Formula, Symmetry, Functional, r2SCAN+SOC band gap [eV], expt.
Cs₂(C₆HO₄Cl₂)₂(C₆H₂O₄Cl₂)·6H₂O, "P-1, No. 2", r²SCAN + spin-orbit coupling, 1.41, -
C₁₆H₁₂BrClO₂S, "P-1, No. 2", r²SCAN + spin-orbit coupling, 3.38, -
GaBF₄, "I-42m, No. 121", r²SCAN + spin-orbit coupling, 5.26, -
ZnInAlS₄, "I-4, No. 82", r²SCAN + spin-orbit coupling, 2.56, -
CaI₂·2H₂O, "C2/m, No. 12", r²SCAN + spin-orbit coupling, 4.49, -
BaGeO3, P-1, r²SCAN + spin-orbit coupling, 4.14, -
Sr₃Ge₂As₄, "P2₁/c, No. 14", r²SCAN + spin-orbit coupling, 1.05, -
GaF3, Fd-3m, r²SCAN + spin-orbit coupling, 6.45, GaF3 (R-3c): band gap = 9.8 eV
C₂₀H₂₂B₂N₂O₁₄, "P-1, No. 2", r²SCAN + spin-orbit coupling, 2.93, -
SiF₄, "I-43m, No. 217", r²SCAN + spin-orbit coupling, 8.88, -
Sr2ZrF8, I-42m, r²SCAN + spin-orbit coupling, 7.24, -
Tl₃BrF₂, "P2₁/m, No. 11", r²SCAN + spin-orbit coupling, 3.00, -
C28H34N8O4Se2, P-1, r²SCAN + spin-orbit coupling, 2.45, -